Task: estimate the the Wannier-Mott model (on r2SCAN's masses and permittivity) result for La2 Sr1 Te4 (I-42d) (remark: by the Wannier-Mott model).
Answer: theoretical binding energy of the exciton that the optical gap counts 0.04 eV